DFT results

According to r²SCAN+rVV10 with HSE06 band edges, a Bi-for-Pb substitution in alpha-PbO [P4/nmm] (at the chemical potential limit most favorable to the defect) (remark: further charges may be stable) has a formation energy (EF = Eg/2) of -0.15 eV.

At the r²SCAN with HSE06 band edges level, a missing Si atom in orthorhombic Ru2Si3 (8d site (0.18, 0.06, 0.59), growth conditions most favorable to the defect) (remark: further charges may be stable) shows a formation energy (EF = Eg/2) of 1.81 eV.

At the r²SCAN with HSE06 band edges level, a Ge-on-Zn antisite in ordered ZnGe0.5Si0.5P2 [I-4] (Wyckoff 2a (0, 0, 0), at the chemical potential limit that most favors the defect) (remark: further charges may be stable) shows a formation energy (EF = Eg/2) of 0.94 eV.

According to r²SCAN with HSE06 band edges, a missing Ti atom in Ti2Ni2AlBi [I-42d] (at the chemical potential limit most favorable to the defect) (remark: further charges may be stable) has a formation energy (EF = Eg/2) of 3.34 eV.

According to r²SCAN with HSE06 band edges, a Sn-for-In substitution in Sc3InS6 [R3] (at the chemical potential limit most favorable to the defect) has a formation energy (EF = Eg/2) of 0.07 eV.

According to r²SCAN with HSE06 band edges, a Si-for-P substitution in α-FeP4 [P2_1/c] (at (0.49, 0.22, 0.97), Wyckoff 4e, for the growth condition that minimizes the defect's E_f) has a formation energy (EF = Eg/2) of 0.42 eV.

According to r²SCAN+rVV10 with HSE06 band edges, a missing Se atom in zinc blende CdSe [F-43m] (at the chemical potential limit most favorable to the defect) has a formation energy (EF = Eg/2) of 1.19 eV.

According to r²SCAN with HSE06 band edges, a missing O atom in Ba2MgB6O12 [R-3] (18f site at (0.05, 0.22, 0.41), most favorable growth conditions for the defect) has a formation energy (EF = Eg/2) of 1.60 eV.

According to r²SCAN+rVV10 with HSE06 band edges, Hg on S's site in MgHg2S3 [Cmc21] (site 8b at 0.16 0.33 0.88, in the growth that favours it most) (remark: further charges may be stable) has a formation energy (EF = Eg/2) of 0.83 eV.

At the r²SCAN with HSE06 band edges level, a Pr-for-Bi substitution in Cs5BiMo4O16 [C2/c] (at the chemical potential limit most favorable to the defect) (remark: further charges may be stable) shows a formation energy (EF = Eg/2) of 0.20 eV.

According to r²SCAN+rVV10 with HSE06 band edges, an As-on-Sb antisite in ordered GaSb0.25As0.75 [P-43m] (at the chemical potential limit most favorable to the defect) (remark: Its formation energy is below zero at every Fermi level, so either the crystal takes up this defect in bulk, or a competing phase that would limit it isn't listed) has a formation energy (EF = Eg/2) of -0.19 eV.

According to r²SCAN+rVV10 with HSE06 band edges, a Zn-on-Se antisite in ordered Mg0.75Zn0.25Se [P-43m] (at the chemical potential limit most favorable to the defect) (remark: further charges may be stable) has a formation energy (EF = Eg/2) of 2.93 eV.

At the r²SCAN with HSE06 band edges level, a missing N atom in Ba5Si2N6 [P2_12_12_1] (lattice site 4a (0.16 0.74 0.71), host decomposition products as atomic reservoirs) (remark: further charges may be stable) shows a formation energy (EF = Eg/2) of 1.72 eV.

According to r²SCAN+rVV10 with HSE06 band edges, interstitial H in Cd4TeSe3 [P-43m] (in the growth that favours it most) has a formation energy (EF = Eg/2) of 1.36 eV.

At the r²SCAN+rVV10 with HSE06 band edges level, Cl on S's site in RbYS2 [R-3m] (in the growth that favours it most) shows a formation energy (EF = Eg/2) of -0.40 eV.

According to r²SCAN with HSE06 band edges, a Zn-on-In antisite in ZnIn2SnP4 [I-42m] (at the chemical potential limit most favorable to the defect) has a formation energy (EF = Eg/2) of 0.18 eV.

According to r²SCAN with HSE06 band edges, a H interstitial in Pb3ZrTi2O9 [Pmm2] (at the chemical potential limit most favorable to the defect) has a formation energy (EF = Eg/2) of 0.52 eV.

According to r²SCAN with HSE06 band edges, a Eu-for-Hg substitution in CuHg2BS4 [I-4] (Wyckoff position 2c at (0, 0.5, 0.25), growth conditions giving the defect its lowest formation energy) (remark: further charges may be stable) has a formation energy (EF = Eg/2) of 0.72 eV.

According to r²SCAN with HSE06 band edges, a Hg-on-S antisite in ordered Mg0.5Hg0.5S [P3m1] (Wyckoff 1a (0, 0, 0.63), at the chemical potential limit that most favors the defect) has a formation energy (EF = Eg/2) of 0.65 eV.

According to r²SCAN with HSE06 band edges, interstitial Se in PdSe [P42/mbc] (in the growth that favours it most) (remark: further charges may be stable) has a formation energy (EF = Eg/2) of 2.14 eV.

According to r²SCAN with HSE06 band edges, a F-for-O substitution in MgSe2O5 [Pbcn] (8d site (0.19, 0.21, 0.16), growth conditions most favorable to the defect) has a formation energy (EF = Eg/2) of 1.51 eV.

At the r²SCAN with HSE06 band edges level, a missing O atom in RbTmO2 [R-3m] (at the chemical potential limit most favorable to the defect) (remark: further charges may be stable) shows a formation energy (EF = Eg/2) of 1.33 eV.

According to r²SCAN with HSE06 band edges, a missing O atom in BaLa2In2O7 [P4_2/mnm] (lattice site 8j, frac. coords. 0.31 0.31 0.29, grown under conditions where the defect forms most readily) (remark: further charges may be stable) has a formation energy (EF = Eg/2) of 0.72 eV.

At the r²SCAN with HSE06 band edges level, the O self-interstitial in Ag5(PO4)Se [P4/nmm] (at the chemical potential limit most favorable to the defect) (remark: further charges may be stable) shows a formation energy (EF = Eg/2) of 1.60 eV.